r²SCAN+rVV10 predicts that La16Pd15GeSb32 in I-42m has a conventional cell volume (Z = 2) of 3276 Å³.
DFT (PBEsol) predicts that Li$_{5}$SbO$_{4}$ in #12 has a conventional cell volume of 221.7 Å³, a number of atoms in the cell of 20 and a volume per atom of 11.08 Å³.